r²SCAN run on MnP2 (Pnnm) finished: log moment slope with log volume = 3.97, hydrostatic bulk modulus = 103 GPa
r2SCAN+rVV10 and r2SCAN run on Fe2P-type BaCl2 (remark: signs depend on the cell's orientation) finished: piezoelectric strain coefficient (d11) = -12.8 pC/N